{"formula": "K3Na2AlGe2S8", "sg": "#2", "xc": "r2SCAN meta-GGA", "magnetic moment per formula unit [μB]": 0.00}
{"formula": "Ti2TcCo", "sg": "#225", "xc": "r2SCAN meta-GGA", "net moment per formula unit [μB]": 0.00}
{"formula": "CaTe2O5", "sg": "#14", "xc": "r2SCAN+rVV10", "net magnetisation per formula unit [Bohr magnetons]": 0.00}
{"formula": "NiIn3", "sg": "P42/mnm", "xc": "r2SCAN meta-GGA", "total magnetic moment [μB/formula unit]": 0.00}
{"formula": "HfCuAg2", "sg": "#129", "xc": "r2SCAN meta-GGA", "magnetic moment [μB per formula unit]": 0.00}
{"formula": "Ca3BN3", "sg": "#123", "xc": "HSE06 hybrid DFT", "total spin moment [μB per formula unit]": 0.00}
{"formula": "ilmenite-type cadmium titanate", "xc": "r2SCANh", "magnetic moment [μB per formula unit]": 0.00}
{"formula": "AlV3O9", "sg": "P-6c2", "xc": "r2SCAN+U", "total magnetic moment [μB/formula unit]": 0.00}
{"formula": "Ba3HfMn2O9", "sg": "#156", "xc": "PBEsol+U", "net moment per formula unit [μB]": 0.00}
{"formula": "LiSb3O4Br2", "sg": "#1", "xc": "r2SCAN meta-GGA", "total spin moment per formula unit [μB]": 0.00}
{"formula": "HfVTe4", "sg": "P2/m", "xc": "GGA-PBE", "total spin moment [μB/formula unit]": 1.39}
{"formula": "Hf3SnO8", "sg": "#1", "xc": "r2SCANh", "net magnetic moment [μB per formula unit]": 0.00}
{"formula": "CsSi21As3", "sg": "#6", "xc": "r2SCAN meta-GGA", "net magnetic moment [μB/formula unit]": 0.00}
{"formula": "MnPt10", "sg": "#12", "xc": "MS-B86bl", "remark": "another spin order may be lower", "magnetic moment [μB per formula unit]": 4.49}
{"formula": "CuZnP2O7", "sg": "C2/m", "xc": "GGA-PBEsol", "remark": "not the ground state", "net magnetic moment [μB per formula unit]": 0.98}
{"formula": "NaCu2Ge", "sg": "#166", "xc": "GGA-PBE", "total spin moment [μB per formula unit]": 0.00}